{"compound": "trigonal Mn2PbCsCl8", "space_group": "P-3, no. 147", "method": "r2SCAN+U+rVV10", "energy above the ground-state hull [meV atom⁻¹]": 108, "density [g/cm³]": 3.53, "ΔHf (incl. SOC) [eV atom⁻¹]": -1.468}
{"compound": "orthorhombic MgSiN2", "system": "temperature: 600 K", "method": "DFT-r2SCAN", "lattice thermal conductivity (κl) along [100] [W/m·K]": 22, "lattice thermal conductivity along the b axis [W/m·K]": 25, "κL along c [W/m·K]": 25}